Computed values

| compound | space group | system | functional | harmonic heat capacity at 298 K by r2SCAN [J/(mol K)] | measured |
|---|---|---|---|---|---|
| K2LiCuTe2 | P-4m2 | element: Cu | r2SCAN+rVV10, harmonic, at constant volume | 142.8 | - |
| CaF2 | Pnma | - | r2SCAN, harmonic, at constant volume | 65.1 | CaF2 (fluorite, Fm-3m): heat capacity 66.9 J/(mol K) (single crystal, 296.5 K) |
| cubic ReO3 | - | at: M | r2SCAN, harmonic, at constant volume | 70.8 | heat capacity 74.4 J/(mol K) (298 K) |
| K3Ca2La3S8 | R-3m | element: Ca | r2SCAN, harmonic, at constant volume | 378 | - |